Computed values

TPSS gives TiTaWAg [P4mm, #99] (keeping the TiTaWRu lattice) a computed band gap of 0.00 eV. HSE06 hybrid DFT predicts that Co3(BO3)2 [P21212, #18] has a computed band gap of 4.24 eV. HSE06 hybrid DFT predicts that C14H17NO [P-1, #2] has a computed band gap of 3.97 eV. r²SCAN+rVV10 predicts that K3SbTe3 [P213] has a computed band gap of 1.96 eV. r2SCAN meta-GGA predicts that Y3Ag4Al2 [C2/m] has a computed band gap of 0.00 eV. PBE0 predicts that RbGaH4 [F-43m, #216] (+1% (111) biaxial strain) has a computed band gap of 6.61 eV. HSE06 hybrid DFT predicts that monoclinic Al2Mo3O12 has a computed band gap of 5.43 eV. GW (G0W0 from r²SCAN) predicts that Ca2Fe3O8 [P-1, #2] has a computed band gap of 2.01 eV. HSE06 hybrid DFT predicts that Pd2Pt3Ni2 [I4mm, #107] (keeping the Co2Pt3Ni2 lattice) has a computed band gap of 0.00 eV. WC gives rock-salt ScN [Fm-3m] a computed band gap of 0.00 eV. Experiment gives it a band gap of 0.9 eV. r2SCAN meta-GGA predicts that Re5Ga [Cmmm] (-1.5% biaxial strain in the (100) plane) has a computed band gap of 0.00 eV. r2SCAN meta-GGA gives V2Mo4Ge3C3 [C2/c] a computed band gap of 0.00 eV. HSE06 hybrid DFT predicts that Nb3HfSi2Sn2 [P-6m2] has a computed band gap of 0.00 eV. HSE06 hybrid DFT gives Ba2YMnTe5 [Cmc21, #36] a computed band gap of 0.00 eV. HSE06 hybrid DFT predicts that CoInTiSe3 [P21/m, #11] has a computed band gap of 1.00 eV. r2SCAN meta-GGA predicts that Mg2AuSn [P4/mmm] has a computed band gap of 0.00 eV. r2SCAN meta-GGA gives CuGaMoO5 [P-1, #2] a computed band gap of 0.87 eV. HSE06 hybrid DFT predicts that CsPHSe3 [C2/m, #12] has a computed band gap of 2.11 eV. HSE06 hybrid DFT gives SrC2-II [C2/c, #15] a computed band gap of 3.48 eV. DD-r²SCANH predicts that C8H6I4 [P-1] (at 6 GPa) has a computed band gap of 3.10 eV. vdW-DF-cx predicts that PdAg2F5 [C2/m, #12] has a computed band gap of 0.00 eV. DFT (PBEsol) predicts that MgAs2O6 [P-31m, #162] has a computed band gap of 3.17 eV. HSE06 hybrid DFT predicts that K2NaCeCl6 [P21/c] has a computed band gap of 4.86 eV. r²SCAN+rVV10 gives Rb3Ge2Cl7 [I4/mmm] a computed band gap of 1.27 eV.